Computed values

| Crystal | Space group | Case | experiment | Functional | Remark | Result |
|---|---|---|---|---|---|---|
| Y3Pd | Cmcm | - | - | r2SCAN meta-GGA | - | formation energy relative to the convex hull 22 meV/atom; E_coh 4.57 eV atom⁻¹; total DOS at the Fermi energy 0.85 per eV per atom; unrenormalised electronic heat capacity coefficient 8.04 mJ/(mol K²); density 5.52 g/cm^3 |
| AuIn2 | Fm-3m | - | - | GGA-PBEsol | - | average linear thermal expansion coefficient at 300 K 18.23 ppm/°C; overall Grueneisen parameter (T = 300 K) 2.141; constant-pressure heat capacity at 300 K 76.71 J/(mol K); standard entropy at 298.15 K 140.01 J/(mol K) |
| Ti2Cr4Si5 | Ibam | - | - | r²SCAN+DMFT at 600 K with a fixed double counting | - | percentage of magnetic-ion-derived states at the poorer edge of the DMFT gap Eg, reported as 0 if Eg is zero or set by a wide band 0.00 %; electronic heat capacity coefficient by DMFT 18.3 mJ/(mol K²) |
| BaMg2AuGa | I4mm, tetragonal | - | - | r2SCAN meta-GGA | - | formation energy relative to the convex hull 44 meV/atom; E_coh 2.84 eV atom⁻¹; total DOS at the Fermi energy 0.73 per eV per atom; unrenormalised electronic heat capacity coefficient 8.60 mJ/(mol K²); density 5.90 g/cm^3; formation energy per atom including spin-orbit coupling -0.504 eV atom⁻¹ |
| Zr2AlSn3 | Amm2, orthorhombic | - | - | r2SCAN meta-GGA | - | formation energy relative to the convex hull 21 meV/atom; E_coh 4.58 eV atom⁻¹; total DOS at the Fermi energy 0.30 per eV per atom; unrenormalised electronic heat capacity coefficient 4.20 mJ/(mol K²); density 7.18 g/cm^3; formation energy per atom including spin-orbit coupling -0.457 eV atom⁻¹ |
| KAg2NiCl8 | P-1, triclinic | - | - | r²SCAN+U+rVV10 | - | formation energy relative to the convex hull 92 meV/atom; total DOS at the Fermi energy 0.31 per eV per atom; unrenormalised electronic heat capacity coefficient 8.6 mJ/(mol K²); density 3.26 g/cm^3 |
| VAgAl | P4/nmm, tetragonal | - | - | r2SCAN meta-GGA | - | E_coh 3.88 eV atom⁻¹; total DOS at the Fermi energy 0.41 per eV per atom; unrenormalised electronic heat capacity coefficient 2.91 mJ/(mol K²); density 6.79 g/cm^3 |
| Ca4Ga5As | P-3m1 | - | - | PET-MAD, harmonic, at constant volume, on a structure that the potential relaxed and DFT didn't | - | harmonic phonon heat capacity at 298 K calculated with a machine-learned potential 238 J/(mol K) |
| Tb2O(SeO3)2 | P4_2/ncm, tetragonal | - | - | r2SCAN meta-GGA | - | constant-volume heat capacity at 50 K 41 J/(mol K); constant-volume heat capacity at 100 K 99 J/(mol K); constant-volume heat capacity at 200 K 173 J/(mol K); constant-volume heat capacity at 298 K 211 J/(mol K); constant-volume heat capacity at 600 K 254 J/(mol K); constant-volume heat capacity at 1000 K 266 J/(mol K) |
| Sr2Cu2O5 | Pbam, orthorhombic | uniaxial strain ∥ [100]: +1.2% | - | PBEsol+DMFT | - | Sommerfeld parameter γ 3.033 mJ/(mol K²) |
| CsTl2HgBr6 | Cm, monoclinic | - | - | r²SCAN+rVV10 | - | formation energy relative to the convex hull 100 meV/atom; E_coh 2.43 eV atom⁻¹; total DOS at the Fermi energy 0.17 per eV per atom; unrenormalised electronic heat capacity coefficient 4.1 mJ/(mol K²); density 5.64 g/cm^3; formation energy per atom including spin-orbit coupling -0.890 eV atom⁻¹ |
| Fe73Ta11B16 glass | - | - | - | r2SCAN meta-GGA | a learned potential made the glass | vibrational entropy at 300 K 3.25 k_B per atom; zero-point vibrational energy 45.1 meV/atom |
| FePtO2 | R-3m, rhombohedral | - | - | r²SCAN+U | - | formation energy relative to the convex hull 72 meV/atom; total DOS at the Fermi energy 0.11 per eV per atom; unrenormalised electronic heat capacity coefficient 1.08 mJ/(mol K²); density 10.11 g/cm^3; formation energy per atom including spin-orbit coupling -1.133 eV atom⁻¹ |
| PdNi12Ag3 | P4/mmm, tetragonal | - | - | PBEsol+DMFT | - | Sommerfeld parameter γ 312.8 mJ/(mol K²) |
| Ti3Sn | Cmcm | - | - | r2SCAN meta-GGA | - | phonon contribution to the entropy (T = 50 K) 8.4 J/(mol K); phonon contribution to the entropy (T = 100 K) 35.6 J/(mol K); phonon contribution to the entropy (T = 200 K) 87.2 J/(mol K); phonon contribution to the entropy (T = 298 K) 123.2 J/(mol K); phonon contribution to the entropy (T = 600 K) 190.4 J/(mol K); phonon contribution to the entropy (T = 1000 K) 240.8 J/(mol K) |
| WMn2Si | Fm-3m, cubic | - | - | PET-OMAD-S (machine-learned potential) | - | lowest Γ-point phonon frequency excluding acoustic modes (imaginary reported as negative) 180.8 1/cm; average linear thermal expansion coefficient at 300 K 7.795 ppm/°C; overall Grueneisen parameter (T = 300 K) 2.060; constant-pressure heat capacity at 300 K 89.40 J/(mol K); standard entropy at 298.15 K 96.84 J/(mol K) |
| V2MoS8 | Cmm2, orthorhombic | - | - | PBEsol+DMFT | - | Sommerfeld parameter γ 12.32 mJ/(mol K²) |
| Bi3Ga5O12 | Ia-3d, cubic | - | - | r2SCAN meta-GGA | - | constant-volume heat capacity at 50 K 76 J/(mol K); constant-volume heat capacity at 100 K 178 J/(mol K); constant-volume heat capacity at 200 K 324 J/(mol K); constant-volume heat capacity at 298 K 396 J/(mol K); constant-volume heat capacity at 600 K 468 J/(mol K); constant-volume heat capacity at 1000 K 488 J/(mol K) |
| AgNb4P2S20 | C2/c, monoclinic | - | - | r²SCAN+rVV10 | - | formation energy relative to the convex hull 0.0 meV/atom; E_coh 4.34 eV atom⁻¹; total DOS at the Fermi energy 0.12 per eV per atom; unrenormalised electronic heat capacity coefficient 7.6 mJ/(mol K²); density 3.26 g/cm^3 |
| Ti4Cr2C3As3 | C2/c | - | - | r2SCAN meta-GGA | - | formation energy relative to the convex hull 92 meV/atom; E_coh 5.48 eV atom⁻¹; total DOS at the Fermi energy 0.51 per eV per atom; unrenormalised electronic heat capacity coefficient 14.4 mJ/(mol K²); density 6.05 g/cm^3 |
| ZrNb2Cd | P4_2/mmc, tetragonal | - | - | PBEsol+DMFT | - | Sommerfeld parameter γ 16.236 mJ/(mol K²) |
| NbMo | Pm-3m, cubic | - | Nb0.5Mo0.5 (alloy, bcc, Im-3m): Sommerfeld coefficient 2.01 mJ/(mol K²) | r2SCAN meta-GGA | - | formation energy relative to the convex hull 0.0 meV/atom; E_coh 6.16 eV atom⁻¹; total DOS at the Fermi energy 0.55 per eV per atom; unrenormalised electronic heat capacity coefficient 2.58 mJ/(mol K²); density 9.40 g/cm^3 |
| HfCoGa | P-62m | - | - | r2SCAN meta-GGA | - | constant-volume heat capacity at 50 K 19.8 J/(mol K); constant-volume heat capacity at 100 K 47.7 J/(mol K); constant-volume heat capacity at 200 K 66.0 J/(mol K); constant-volume heat capacity at 298 K 70.5 J/(mol K); constant-volume heat capacity at 600 K 73.8 J/(mol K); constant-volume heat capacity at 1000 K 74.4 J/(mol K) |
| TaIr3In2 | P4/mmm | - | - | r2SCAN meta-GGA | - | formation energy relative to the convex hull 173 meV/atom; E_coh 6.04 eV atom⁻¹; total DOS at the Fermi energy 0.54 per eV per atom; unrenormalised electronic heat capacity coefficient 7.62 mJ/(mol K²); density 16.54 g/cm^3; formation energy per atom including spin-orbit coupling -0.340 eV atom⁻¹ |